Computed values

Within SevenNet-l3i5+D3(BJ) (machine-learned potential), TaNbO5 [C2/m] is found to have a cell volume (28 atoms) of 396.2 Å³.

Within r2SCAN meta-GGA, Sc5MgPd4 [P4/mmm] is found to have a cell volume (Z = 1) of 190.5 Å³ and a volume per atom of 19.05 Å³.

Na3Cu3As2 [R-3m, #166] was studied in r2SCAN meta-GGA, where its cell volume (hexagonal axes) equals 463.7 Å³ and its number of atoms in the cell equals 24.

Within r2SCAN meta-GGA, Cd2ZnHgTe4 [Cm] is found to have a cell volume of 536.4 Å³, a number of formula units Z of 2 and a volume per atom of 33.52 Å³.

Within DFT-LDA, SnTa2MoS6 [P-6m2] is found to have a cell volume (10 atoms) of 184.3 Å³.

Within r2SCAN+rVV10, Rb3Mg2NpS6 [C2/m, #12] is found to have a cell volume (24 atoms) of 595.7 Å³.

body-centered cubic Ti was studied in r2SCAN meta-GGA, where its cell volume equals 34.37 Å³, its number of atoms in the cell equals 2 and its volume per atom equals 17.18 Å³.

Within r2SCAN+rVV10, zincblende HgS is found to have a cell volume (8 atoms) of 204.8 Å³.

Li2IrI3Br3 [P1, #1] was studied in r2SCAN+D3(BJ), where its cell volume (Z = 1) equals 251.7 Å³.

Within r2SCAN meta-GGA, Li2PdIn [F-43m, #216] is found to have a cell volume (Z = 4) of 258.2 Å³ and a volume per atom of 16.14 Å³.

Within HISS, In3BAl2Sb6 [Pmm2, #25] is found to have a cell volume of 352.5 Å³ and a number of atoms in the cell of 12.

Nb9O21(AsO4) [I-4] was studied in r2SCAN+rVV10, where its cell volume equals 940.8 Å³, its number of formula units Z equals 2 and its volume per atom equals 13.44 Å³.

LaAg2Al [Pnma, #62] was studied in r2SCAN meta-GGA, where its cell volume (16 atoms) equals 357.3 Å³.

Ta2VRh [P4/mmm] was studied in r2SCAN meta-GGA, where its cell volume equals 62.57 Å³ and its number of atoms in the cell equals 4.

HfZr2PdNi3Sb4 [Pm, #6] was studied in r2SCAN meta-GGA, where its cell volume (11 atoms) equals 212.7 Å³.

InGaN2 [P3m1, #156] was studied in GGA-PBEsol, where its cell volume equals 53.40 Å³ and its number of formula units Z equals 1.

KScHf2O6 [Amm2, #38] was studied in MACE-MPA-0 (machine-learned potential), where its cell volume equals 281.3 Å³, its number of formula units Z equals 2 and its volume per atom equals 14.07 Å³.

sphalerite-type CdTe was studied in r2SCAN meta-GGA, where its cell volume (Z = 4) equals 282.0 Å³.

Ni8Li [I4/mmm] was studied in GGA-PBEsol, where its cell volume equals 187.0 Å³, its number of formula units Z equals 2 and its volume per atom equals 10.39 Å³.

Within HSE06 hybrid DFT, K5AuBi2 [R-3m, #166] is found to have a cell volume (hexagonal axes, Z = 3) of 942.3 Å³ and a volume per atom of 39.26 Å³.

half-Heusler MgPtSn was studied in HSE06 hybrid DFT, where its cell volume (Z = 4) equals 249.8 Å³.

Within HSE06+D3, C2S2F4 [Pbca, #61] is found to have a cell volume of 510.4 Å³ and a number of atoms in the cell of 32.

Within r2SCAN meta-GGA, Ta4N [P21/c, #14] is found to have a cell volume (Z = 2) of 155.8 Å³.

Within r2SCAN meta-GGA, ferroelectric LiNbO3 [R3c, #161] is found to have a cell volume (hexagonal axes, Z = 6) of 317.3 Å³.